Computed values

When orthorhombic Mg2Co3In (Cmmm, no. 65) is calculated with PET-OMat-S (machine-learned potential), the volume of the unit cell (Z = 2) is 172.3 Å³. We ran r²SCAN+rVV10 on PtSbI (F-43m) and found that its cell volume is 1486 Å³, its number of atoms in the cell is 48 and its volume per atom is 30.95 Å³. When monoclinic Cr2VMoO8 (Cm, no. 8) is calculated with r²SCAN+U, the volume of the conventional unit cell is 248.2 Å³ and the number of formula units Z is 2. We ran DFT (PBEsol) on tetragonal Lu5ScAl2N (I4mm, no. 107) and found that its unit cell volume is 379.3 Å³ and its number of atoms in the cell is 18. When rhombohedral Ge3Bi2Se2Te4 (R3m, no. 160) is calculated with rVV10, the unit-cell volume (hexagonal axes, Z = 3) is 1006 Å³. We ran DFT (PBEsol) on LiBeSb (P63mc) and found that its unit cell volume (Z = 2) is 99.41 Å³. When tetragonal NaLiAl2Te4 (I-4, no. 82) is calculated with DFT-LDA, the volume of the conventional unit cell is 492.6 Å³ and the number of formula units Z is 2. We ran r2SCAN meta-GGA on spinel NiFe2S4 and found that its volume of the unit cell (56 atoms) is 835.0 Å³. We ran r2SCAN meta-GGA on tetragonal LaRu4B4 (P42/n, no. 86) and found that its unit-cell volume (Z = 2) is 228.1 Å³ and its volume per atom is 12.67 Å³. When tetragonal Y2ZrPt2 (P4/mbm, no. 127) is calculated with r2SCAN meta-GGA, the cell volume (10 atoms) is 226.7 Å³ and the volume per atom is 22.67 Å³. When Ca2HfVN4 (P2/m) is calculated with DFT (PBEsol), the cell volume is 93.14 Å³ and the number of formula units Z is 1. We ran r²SCAN+rVV10 on rhombohedral LuScAs2 (R-3m, no. 166) and found that its volume of the unit cell (hexagonal axes, 12 atoms) is 257.2 Å³. We ran r2SCAN meta-GGA on W2IrNiCu2Al2 (P-4m2) and found that its conventional cell volume (Z = 1) is 107.9 Å³. When tetragonal MgCu2SnTe4 (I-4, no. 82) is calculated with DFT (PBE), the volume of the unit cell is 493.0 Å³ and the number of formula units Z is 2. When NiSi2 (Fm-3m) is calculated with r2SCAN meta-GGA, the unit-cell volume is 156.0 Å³ and the number of atoms in the cell is 12. When monoclinic C2HCl5 (P21/c, no. 14) is calculated with HSE06+D3, the volume of the conventional unit cell is 712.5 Å³, the number of formula units Z is 4 and the volume per atom is 22.26 Å³.